Computed values

r2SCAN+rVV10 run on CuZn(110) on TaN(10−11) (ε-TaN structure) finished: W_sep = 2.44 J/m^2, min(W_sep, 2γ_metal) = 2.44 J/m^2, Young's contact angle = 59.4 °, vertical distance across the interface = 1.67 Å
r2SCAN+U run on Cu3Fe4CmO12 (space group Im-3) finished: computed energy band gap = 0.90 eV
LDA run on LiFeO2 (lithium iron(III) oxide) (space group I41/amd), +−+− spin arrangement (remark: doubtful) finished: largest atomic spin magnetic moment = 2.321 μB, relative energy ΔE (FM start = 0) = 118.5 meV per Fe atom [measured: LiFeO2 (tetragonal, I41/amd): ordered moment 4.5 μB (for Fe, 77 K)]
r2SCAN+rVV10 run on Cs2RbPuCl6 (space group P21/c) finished: conduction-band density-of-states effective mass = 19 m_0, effective DOS N_c (T = 300 K) = 2.1e+21 cm⁻³, splitting between the lowest CB and the next like-spin CB = 0.00 eV, separation between the spin-up and spin-down conduction band minima = 1.64 eV, m_h* (DOS) = 22 m_0, effective density of states for holes at T = 300 K = 2.6e+21 cm⁻³
GW (G0W0@r2SCAN) run on Sr2GeS4 (space group P21/m) finished: computed energy band gap = 4.18 eV
r2SCAN+U run on BaFeSi4O10 (space group P21212) finished: percent change in lattice parameter a per 1% change in volume = 0.37, relative change in lattice constant b (%) for a volume expansion of 1% = 0.16, axial strain ε_c (%) at a volume strain of 1% = 0.47
r2SCAN run on Mg4Pd2PtAg (space group R-3m) finished: density of states at the Fermi level with spin-orbit coupling = 0.32 per eV per atom
r2SCAN run on IrIn6Ge2 (space group P-62m), 193Ir Mössbauer spectroscopy finished: isomer shift (IS) at the Ir site relative to Ir metal = -0.31 mm/s
r2SCAN run on Fe9Pd3N2 (space group P-3m1) finished: atomic volume = 11.8 Å^3/atom
HSE06 run on C14H16CdN2O6 (space group P21/c) finished: computed energy band gap = 4.85 eV
r2SCAN run on HfCoZn2 (space group Pmmn) finished: magnetic moment = 0.00 μB per atom
PET-MAD-S 1.6 (machine-learned potential) run on BaRhAg2 (space group R3m) finished: E_f = -0.13 eV atom⁻¹